Simulation summary

According to PBE+D4, tetragonal CdZn4Te5 in No. 119 has a unit cell volume of 597.2 Å³ and a number of atoms in the cell of 20.

According to r2SCAN+U, cubic Rb4U3NbO12 in No. 229 has a unit cell volume of 620.0 Å³, a number of atoms in the cell of 40 and a volume per atom of 15.50 Å³.

According to SevenNet-l3i5 (machine-learned potential), CsCl-type RuAl has a unit cell volume of 27.14 Å³, a number of formula units Z of 1 and a volume per atom of 13.57 Å³.

At the PBEsol level, orthorhombic Pb3ZrSn2O9 in No. 65 shows a unit cell volume of 413.9 Å³, a number of atoms in the cell of 30 and a volume per atom of 13.80 Å³.